## monoclinic Al3 As2 Ga4 N5 (Cm, no. 8)
r2SCAN meta-GGA results
density of states N(E) averaged over approximately E_F ± 0.4 eV: 0.061 states/eV per atom

## Ta2WRu (Fm-3m)
rSCAN results
remark: doubtful
density of states N(E) averaged over approximately E_F ± 0.4 eV: 0.389 states/eV per atom

## tetragonal Ga1 Pd4 Sn1 Zn2 (P4/mmm, no. 123), neutral gallium on the zinc site (14-fold site), 32-atom host supercell
DFT (PBEsol) results
remark: doubtful: the average over energy may be far from the value at the Fermi level itself, and can even change the other way
density of states N(E) averaged over approximately E_F ± 0.4 eV: 0.394 states/eV per atom

## orthorhombic In2 Ni1 Pd1 Sr2 (Pmn2₁, no. 31)
r2SCAN meta-GGA results
density of states N(E) averaged over approximately E_F ± 0.4 eV: 0.576 states/eV per atom
mixing energy relative to SrPdIn and SrNiIn in the Pnma structure: 1.307 meV/atom

## monoclinic Ag2 Ga7 Sr3 (C2/m, no. 12), neutral silver on the gallium site (site 1 of 3), 36-atom host supercell
r²SCAN+SOC results
density of states N(E) averaged over approximately E_F ± 0.4 eV: 0.380 states/eV per atom

## monoclinic Mo1 S3 Se7 Ta4 (Cm, no. 8)
r2SCAN meta-GGA results
density of states N(E) averaged over approximately E_F ± 0.4 eV: 0.521 states/eV per atom

## monoclinic Ge2 Sn3 (Cm, no. 8)
vdW-DF-cx results
density of states N(E) averaged over approximately E_F ± 0.4 eV: 0.102 states/eV per atom

## monoclinic C7 Ta6 Zr1 (C2/m, no. 12), (001) plane strained biaxially by +3%
SCAN results
density of states N(E) averaged over approximately E_F ± 0.4 eV: 0.302 states/eV per atom

## hexagonal Al1 C2 Nb3 (P6₃/mmc, no. 194)
HISS results
density of states N(E) averaged over approximately E_F ± 0.4 eV: 0.163 states/eV per atom

## orthorhombic Ge2 Si3 Sn5 (Imm2, no. 44)
r2SCAN meta-GGA results
density of states N(E) averaged over approximately E_F ± 0.4 eV: 0.092 states/eV per atom

## hexagonal Ge3 Nb2 Ti3 (P6₃/mcm, no. 193), neutral niobium on the germanium site, 32-atom host supercell
HSEsol results
density of states N(E) averaged over approximately E_F ± 0.4 eV: 0.508 states/eV per atom

## hexagonal dinickel germanide (P6₃/mmc, no. 194), germanium-site manganese, 1 out of 12
r²SCAN+rVV10 results
density of states N(E) averaged over approximately E_F ± 0.4 eV: 0.554 states/eV per atom
spin polarization around the Fermi energy: -4.88 %
total spin magnetic moment of the cell: 5.671 Bohr magnetons
highest spin magnetic moment among all atomic sites: 3.855 Bohr magnetons